Computed values

At the r2SCAN level, Fe₃Co in P4/mmm, No. 123 shows a Raman scattering efficiency S of the strongest mode of 0 ×10⁻⁹ per cm per sr and a summed Raman efficiency ΣS_i (all peaks) of 0 ×10⁻⁹ per cm per sr.